formula; symmetry; case; functional; result
tetragonal In3CuP2Te2; P-4m2; -; r2SCAN+rVV10; "elastic constant C11 103 GPa; elastic constant C12 29.7 GPa; elastic constant C13 49.2 GPa; elastic constant C33 84.0 GPa; elastic constant C44 35.8 GPa; elastic constant C66 17.2 GPa"
monoclinic Sn3AgCa2; Cm; -; r2SCAN; worst-axis ρ_0λ 43.2 ×10⁻¹⁶ Ω m²
cubic calcium hexafluorosilicate (CaSiF6); Fm-3m; conduction electrons; HSE06 with spin–orbit coupling; "max. power factor/τ (T = 300 K) 3.3 ×10¹⁰ W/(m K² s); max. power factor/τ (T = 600 K) 9.3 ×10¹⁰ W/(m K² s); max. power factor/τ (T = 900 K) 17 ×10¹⁰ W/(m K² s)"
orthorhombic InSrNaBr4; Imma; -; r2SCAN+rVV10; "Sr quadrupolar coupling constant C_Q (absolute value) 39.5 MHz; highest Sr NQR frequency 6.08 MHz; principal component of the electric field gradient at the indium site -3.86 ×10²¹ V/m²; indium electric field gradient (EFG) asymmetry parameter 0.04; In quadrupolar coupling constant C_Q (absolute value) 72.0 MHz; highest In NQR frequency 12.0 MHz"